Within vdW-DF2, Bi$_{2}$SbS (No. 166) is found to have a cell volume (hexagonal axes, 12 atoms) of 389.7 Å³.
InTe (No. 160) was studied in r2SCAN+D4, where its cell volume (hexagonal axes) equals 435.6 Å³ and its number of formula units Z equals 6.
Cs$_{2}$CuVTe$_{4}$ (No. 70) was studied in DFT (PBE), where its cell volume equals 2564 Å³ and its number of atoms in the cell equals 64.
Within PET-OMat-S (machine-learned potential), LaAuZnSb$_{2}$ (No. 156) is found to have a cell volume (5 atoms) of 142.5 Å³.
PtGeS (No. 29) was studied in MACE-MPA-0 (machine-learned potential), where its cell volume (Z = 4) equals 209.8 Å³ and its volume per atom equals 17.49 Å³.
BaCuAs (No. 63) was studied in PET-MAD-S 1.6 (machine-learned potential), where its cell volume (Z = 4) equals 350.4 Å³.
Mo$_{3}$In (No. 223) was studied in PET-OMAD-S (machine-learned potential), where its cell volume equals 129.0 Å³ and its number of formula units Z equals 2.
Within DFT (PBE), Mn$_{2}$AlGa$_{2}$ (No. 65) is found to have a cell volume (10 atoms) of 143.1 Å³.
Within DFT (PBEsol), ScTaAl$_{2}$ (No. 31) is found to have a cell volume of 146.2 Å³ and a number of formula units Z of 2.
K2Cu3(SeO3)4 (P-1) was studied in r2SCAN+U, where its cell volume equals 308.7 Å³ and its number of formula units Z equals 1.
Within PET-OMAD-S (machine-learned potential), PbSiO4 (Cmmm) is found to have a cell volume (Z = 2) of 130.1 Å³.
Within r2SCAN+rVV10, Ba3MgTl (Pmc21) is found to have a cell volume (Z = 2) of 456.0 Å³.
Within DFT (PBEsol), ZrTiGeO$_{6}$ (No. 150) is found to have a cell volume of 288.1 Å³, a number of atoms in the cell of 27 and a volume per atom of 10.67 Å³.
TiFe$_{3}$O$_{6}$ (No. 146) was studied in DFT (PBEsol), where its cell volume (hexagonal axes, Z = 3) equals 289.9 Å³.
RuNi$_{7}$Si$_{4}$ (No. 164) was studied in PET-OMat-S (machine-learned potential), where its cell volume (Z = 1) equals 134.7 Å³.
Within r2SCAN meta-GGA, ordered HgSe$_{0.25}$Te$_{0.75}$ (No. 156) is found to have a cell volume (8 atoms) of 273.0 Å³ and a volume per atom of 34.13 Å³.
Within r2SCAN meta-GGA, Nb$_{2}$Cu$_{3}$Al (No. 194) is found to have a cell volume (Z = 2) of 168.7 Å³.
Ca6Zn5Sn (Immm) was studied in r2SCAN meta-GGA, where its cell volume (Z = 2) equals 601.5 Å³ and its volume per atom equals 25.06 Å³.
Within HSE06 hybrid DFT, Ti$_{3}$Ga (No. 223) is found to have a cell volume (Z = 2) of 129.4 Å³.
MgRuAs (No. 189) was studied in DFT (PBEsol), where its cell volume equals 138.5 Å³ and its number of formula units Z equals 3.
Ca$_{2}$CrTiO$_{6}$ (No. 14) was studied in r2SCAN meta-GGA, where its cell volume equals 215.8 Å³, its number of atoms in the cell equals 20 and its volume per atom equals 10.79 Å³.
BaSbF (No. 11) was studied in r2SCAN+rVV10, where its cell volume equals 172.6 Å³ and its number of formula units Z equals 2.
K$_{2}$Ni$_{3}$Se$_{4}$ (No. 70) was studied in r2SCAN+rVV10, where its cell volume (72 atoms) equals 1620 Å³.
A15 Cr$_{3}$Si was studied in r2SCAN+D3, where its cell volume equals 89.52 Å³ and its number of atoms in the cell equals 8.